Calculated properties

compound  space group  case  theory  remark  result
ScMn$_{2}$Si$_{2}$ (scandium manganese silicide)  I4/mmm  -  DFT (r2SCAN)  -  ρ × λ (worst axis) 18.4 ×10⁻¹⁶ Ω m²
Sr-In-Sn compound SrInSn$_{2}$  P4/mmm  -  DFT (r2SCAN)  -  per-atom electron population of the occupied In(5s) states 1.4; DOS-weighted average of E − E$_{F}$ over occupied In 5s states -4.69 eV; per-atom electron population of the occupied In(5p) states 1.8; DOS-weighted average of E − E$_{F}$ over occupied In 5p states -3.72 eV; per-atom electron population of the occupied Sn(5s) states 1.6; DOS-weighted average of E − E$_{F}$ over occupied Sn 5s states -6.93 eV
SrBi$_{2}$Ta$_{2}$O$_{9}$(100)/HfSe$_{3}$(001) junction  -  -  r2SCAN+rVV10  -  shortest interatomic distance across the interface 3.11 angstrom
Ag$_{4}$HfTe$_{4}$ (silver hafnium telluride)  I$\bar{4}$2m  at 300 K  r2SCAN+rVV10  -  frequency ω at which the normalized cumulative κ$_{L}$ reaches 50% 15 cm⁻¹; frequency ω at which the normalized cumulative κ$_{L}$ reaches 90% 39 cm⁻¹
Ag2CdGeTeSe3  Cm  holes  r2SCAN+SOC  The undoped crystal's own electrons and holes change the coefficient by 10 μV/K or more up to 10¹⁸ per cm³ at 300 K, up to 10¹⁹ at 600 K and up to 10²⁰ at 900 K, and the second set's often at heavier doping and lower temperature too. Those values, of which some even have their sign reversed, hang on the gap, and on giving electrons and holes the same relaxation time. r2SCAN usually makes a gap too narrow. HSE06 gives these bands a gap of 0.65 eV  Seebeck coefficient at 600 K and a carrier concentration of 1e+18 cm⁻³ -70 uV/K; Seebeck coefficient at 600 K and a carrier concentration of 1e+19 cm⁻³ 259 uV/K; Seebeck coefficient at 600 K and a carrier concentration of 1e+20 cm⁻³ 240 uV/K; Seebeck coefficient at 600 K and a carrier concentration of 1e+21 cm⁻³ 100 uV/K
KPS$_{4}$Sn  P2$_{1}$/c  V$_{S}$ defect, site 4e at 0.13 0.08 0.93  r2SCAN with HSE06 band edges  further charges may be stable  ε(2+/0) − E$_{v}$ 0.61 eV; E$_{c}$ − ε(2+/0) 1.95 eV
AlAsNiSe  R3m  on the lattice of ZnAlAsSe  DFT (PBEsol)  -  mean nearest-neighbour (NN) spacing 2.414 angstrom; mean bond length between the Ni site and its 4 nearest neighbours 2.393 angstrom
ORb$_{2}$Se$_{2}$Zn$_{2}$  C2/m  -  r2SCAN+D3(BJ)  without LO-TO splitting  highest optical phonon frequency at Γ 660 cm⁻¹
O$_{2}$Sm$_{2}$Te  I4/mmm  at 300 K  DFT (r2SCAN)  -  frequency below which phonons contribute 50% of κ$_{L}$ in 100 nm grains 87 cm⁻¹; frequency below which phonons contribute 90% of κ$_{L}$ in 100 nm grains 409 cm⁻¹
LaTmO3  Pnma  (100) surface, ending in 2 O over LaO, from the bulk band edges  DFT (r2SCAN)  4f levels left out  valence band maximum below the vacuum level 5.9 eV
RhTe  P63/mmc  -  DFT (r2SCAN)  -  density of states at the Fermi energy including spin-orbit interaction 0.58 per eV per atom
La$_{3}$YFe$_{4}$O$_{12}$ (lanthanum yttrium iron oxide)  Pm  -  r2SCAN+U  -  upper limit of the energy barrier to polarisation reversal 57.4 meV atom⁻¹; upper bound on the polar well depth 57.4 meV atom⁻¹; upper bound on the ideal switching field 204 MV/cm; nonpolar reference energy per atom above the polar state 57.4 meV atom⁻¹